r2SCAN meta-GGA run on Y₂ZnAl₃ in R3̄m, rhombohedral finished: total magnetic moment per atom = 0.00 Bohr magnetons per atom
r2SCAN meta-GGA run on Ce₂Mn₃Cu₉P₇ in P6̄, hexagonal finished: total magnetic moment per atom = 0.00 Bohr magnetons per atom
HISS run on ZrMoSe₄ in C2/m, monoclinic finished: total magnetic moment per atom = 0.33 Bohr magnetons per atom
r2SCAN+U run on NaMgCrF₆ in P3̄1c, trigonal finished: total magnetic moment per atom = 0.33 Bohr magnetons per atom
r2SCAN meta-GGA run on Ca₃Sc₂Hf₅N₁₀ in C2/m, monoclinic finished: total magnetic moment per atom = 0.00 Bohr magnetons per atom
r2SCAN+rVV10 run on Pt2ScInTe5 in I4/mcm finished: total magnetic moment per atom = 0.00 Bohr magnetons per atom
rev-vdW-DF2 run on VRuPtAu in Pmmm, orthorhombic finished: total magnetic moment per atom = 0.12 Bohr magnetons per atom
r2SCAN meta-GGA run on TaVRh₂ in P4/mmm, tetragonal finished: total magnetic moment per atom = 0.00 Bohr magnetons per atom
r2SCAN meta-GGA run on LaYMg in I4mm, tetragonal finished: total magnetic moment per atom = 0.24 Bohr magnetons per atom
HSEsol run on CsNiI₃ in P6₃/mmc, hexagonal, (101̄0) facet, 13.7-Å-thick slab (remark: not the ground state) finished: total magnetic moment per atom = 0.40 Bohr magnetons per atom
r2SCAN meta-GGA run on ordered BaHf₀.₅Ti₀.₅O₃ in P4mm, tetragonal finished: total magnetic moment per atom = 0.00 Bohr magnetons per atom
revPBE+D3 run on KEuSiS4 in P21 finished: total magnetic moment per atom = 0.86 Bohr magnetons per atom
HSE06+D3 run on ilmenite-type magnesium metagermanate in R3̄, rhombohedral finished: total magnetic moment per atom = 0.00 Bohr magnetons per atom
r2SCAN meta-GGA run on trivanadium silicide (V₃Si) in P4₂/n, tetragonal finished: total magnetic moment per atom = 0.00 Bohr magnetons per atom
r2SCAN meta-GGA run on Zn6Ga11Al3Ge6N26 in P3 finished: total magnetic moment per atom = 0.00 Bohr magnetons per atom
r2SCAN+rVV10 run on ScSeBr in Pmmn, orthorhombic finished: total magnetic moment per atom = 0.00 Bohr magnetons per atom